When LaBaIO6 (P312) is calculated with r²SCAN, the electron effective mass for density of states calculations is 0.63 mₑ, the electron effective density of states (Nc) at 300 K is 1.2e+19 cm⁻³, the energy offset of the second conduction band from the first is 2.77 eV, the hole effective mass mh* is 1.9 mₑ, the hole DOS effective mass is 1.8 mₑ and the effective density of states at the valence band edge at 300 K is 5.9e+19 cm⁻³.
We ran r²SCAN on Ru2Pt intermetallic (I4/mmm) and found that its bulk modulus is 306 GPa.
We ran r2SCAN+rVV10 on Mg2LaAsS5 (P-1) and found that its computed electronic band gap is 1.73 eV.
When Hf6TeSe3 (Amm2) is calculated with HSE12, the computed electronic band gap is 0.00 eV.
When langasite-type Ga2Ba3Ge4O14 (T = 600 K) is calculated with r²SCAN, the heat-carrier mean free path (median) is 28 nm, the median velocity of the phonons responsible for heat conduction is 2.8 km s⁻¹ and the thermal-conductivity-weighted median phonon lifetime is 6.9 ps.
We ran r²SCAN on palladium platinum germanide (Pd2Pt8Ge) (C2/m) and found that its number of electrons in occupied 4d states per Pd atom is 9.3, its palladium 4d band centre (filled states only, Fermi level at zero) is -2.73 eV, its number of electrons in occupied 5d states per Pt atom is 9.0, its platinum 5d band centre (filled states only, Fermi level at zero) is -3.40 eV, its number of electrons in occupied 4s states per Ge atom is 1.5 and its germanium 4s band centre (filled states only, Fermi level at zero) is -9.75 eV.
When Cu4MgCd3Bi4 intermetallic (P-43m) is calculated with r²SCAN, the density is 8.992 g/cm³, the average nearest-neighbor distance is 2.789 angstrom, the unit-cell edge length a is 6.448 angstrom and the average Mg-site bond length (4 nearest neighbors) is 2.802 angstrom.
When Mn2SiB2 (Cmmm) is calculated with r²SCAN, the formation energy from the elements is -0.30 eV per atom.
We ran r2SCAN+U+rVV10 on cesium rubidium vanadium iodide (Cs3Rb3VI8) (R-3m) and found that its formation energy from the elements is -1.50 eV per atom.
When Ga vacancy in Ga3AlN4 (Pm) (site 1a at 0.5 0 0.67) is calculated with r2SCAN with HSE06 band edges, the (-1/0) thermodynamic transition level above the valence band edge is 1.67 eV, the (-1/0) thermodynamic transition level below the conduction band edge is 2.05 eV, the (-2/-1) thermodynamic transition level above the valence band edge is 2.10 eV, the (-2/-1) thermodynamic transition level below the conduction band edge is 1.62 eV, the (-3/-2) thermodynamic transition level above the valence band edge is 2.65 eV and the (-3/-2) thermodynamic transition level below the conduction band edge is 1.07 eV.
We ran r²SCAN on V2CuGa intermetallic (Pmmm) and found that its number of electrons in occupied 3d states per V atom is 4.0, its vanadium 3d band centre (filled states only, Fermi level at zero) is -1.56 eV, its number of electrons in occupied 3d states per Cu atom is 9.6, its copper 3d band centre (filled states only, Fermi level at zero) is -3.21 eV, its number of electrons in occupied 4s states per Ga atom is 1.1 and its gallium 4s band centre (filled states only, Fermi level at zero) is -7.22 eV.
When hydrogen in an interstitial position in AgMoO6P (P2_1/c) is calculated with r2SCAN with HSE06 band edges (remark: further charges may be stable), the (0/+1) thermodynamic transition level above the valence band edge is 2.00 eV and the (0/+1) thermodynamic transition level below the conduction band edge is 1.35 eV.
When a neutral gallium vacancy in D022 Ga3Hf (I4/mmm) (2b site (0, 0, 0.5), under Ga-rich conditions) is calculated with r²SCAN, the ΔEf without atomic relaxation is 1.88 eV.
We ran r2SCAN+rVV10 on LaTe2S (Cmcm) and found that its G-modulus is 27.5 GPa, its elastic modulus (E) is 69.3 GPa, its Poisson's ratio ν is 0.26, its density is 6.17 g/cm³, its bulk modulus B is 42.2 GPa and its universal anisotropy is 2.1.
We ran r²SCAN on Mo2AsP3 (Cm) and found that its number of electrons in occupied 4d states per Mo atom is 5.5, its molybdenum 4d band centre (filled states only, Fermi level at zero) is -3.08 eV, its number of electrons in occupied 4s states per As atom is 1.6, its arsenic 4s band centre (filled states only, Fermi level at zero) is -11.51 eV, its number of electrons in occupied 4p states per As atom is 3.3 and its arsenic 4p band centre (filled states only, Fermi level at zero) is -4.07 eV.
We ran r2SCAN + spin-orbit coupling on holes in Sr4SbNTe (Cmcm) (remark: The undoped crystal's own electrons and holes change the coefficient by 10 μV/K or more up to 10¹⁹ per cm³ at 900 K, and the second set's often at heavier doping and lower temperature too. Those values hang on the gap, and on giving electrons and holes the same relaxation time. r2SCAN usually makes a gap too narrow. HSE06 gives these bands a gap of 1.09 eV) and found that its Seebeck coefficient at 900 K and a carrier concentration of 1e+18 cm⁻³ is 195 μV/K, its Seebeck coefficient at 900 K and a carrier concentration of 1e+19 cm⁻³ is 442 μV/K, its Seebeck coefficient at 900 K and a carrier concentration of 1e+20 cm⁻³ is 264 μV/K and its Seebeck coefficient at 900 K and a carrier concentration of 1e+21 cm⁻³ is 107 μV/K.
When Ca5Te4S (Immm) is calculated with r2SCAN+rVV10, the Vzz at the S nucleus is -1.80 ×10²¹ V/m², the asymmetry parameter of the electric field gradient at S is 0.03, the absolute value of eQV_zz/h at the sulfur nucleus is 3.02 MHz and the highest NQR transition frequency for S is 1.51 MHz.
We ran LDA on Na6AsPS8 (Pm) (remark: doubtful) and found that its orientationally averaged effective hole mass (harmonic average) is 4.262 mₑ.
When ThTeS (P4/nmm) is calculated with r²SCAN, the formation energy from the elements is -1.95 eV per atom.
When vanadium bromide (VBr2) (R-3m) is calculated with r2SCAN+U+rVV10, the computed electronic band gap is 3.00 eV.
When sodium lanthanum thallium iodide (Na2LaTlI6) (R3) is calculated with r²SCAN, the static dielectric constant is 8.5.
When cobalt gold germanide (Co2AuGe4) (R-3m) is calculated with r²SCAN, the mean Bader effective charge QB of Co is -0.27 e, the mean Bader effective charge QB of Au is -0.47 e and the mean Bader effective charge QB of Ge is 0.25 e.
We ran r2SCAN+rVV10 on Ga2Ag2Te3S (C2) (T = 300 K) and found that its size of cubic forces relative to harmonic forces in per cent for classical thermal motion is 23, its percentage contribution of four-phonon processes to the scattering of heat-carrying phonons is 28 and its 100 × κC/(κP + κC) is 13.
We ran r²SCAN on palladium rhodium antimonide (Pd2RhSb) (P4/mmm) and found that its ωp is 2.51 eV, its √⟨v_F²⟩ is 3.56 ×10⁵ m/s, its λ × ρ0 is 28.6 ×10⁻¹⁶ Ω m², its lowest free-carrier plasma energy is 2.35 eV, its largest intraband plasma frequency is 2.59 eV and its ρ × λ (best axis) is 28.3 ×10⁻¹⁶ Ω m².
When DyNi4B (P6/mmm) is calculated with r²SCAN, the mean Bader basin volume V_Bader of Dy is 14.9 Å3, the mean Bader basin volume V_Bader of Ni is 12.5 Å3 and the mean Bader basin volume V_Bader of B is 7.7 Å3.
When Pd8Pt2Ag (C2/m) is calculated with r²SCAN (remark: metallic, and in good metals electrons carry most of the heat), the B/G ratio is 3.39, the longitudinal wave velocity is 4.41 km s⁻¹, the vt is 2.03 km s⁻¹, the vm is 2.28 km s⁻¹, the ΘD is 275 K and the κph,min is 0.77 W/(m K).
We ran r²SCAN on indium aluminum oxide (InAlO3) (R-3) (T = 300 K) and found that its heat-carrier mean free path (median) is 95 nm, its median velocity of the phonons responsible for heat conduction is 4.0 km s⁻¹ and its thermal-conductivity-weighted median phonon lifetime is 20 ps.
When nickel iridium oxide (NiIrO4) (P2/c) is calculated with r2SCAN+U, the computed electronic band gap is 0.16 eV.
We ran r²SCAN on YAgAu intermetallic (P4/nmm) and found that its DOS at EF with SOC is 0.33 per eV per atom.
We ran DD-RSH-CAM on Cu2ZnBr4 (P-42m) and found that its computed Eg (direct) is 4.527 eV.
When calcium iridium silicide (Ca2IrSi3) (Fmmm) is calculated with r²SCAN, the real part of the dielectric function at 633 nm is 0.34 and the Im(ε) at 633 nm is 10.
When Ga2GeS (P-4m2) is calculated with r²SCAN, the density is 4.56 g/cm³, the E_hull (compound itself excluded from the hull) is 41 meV per atom and the E_coh is 3.46 eV per atom.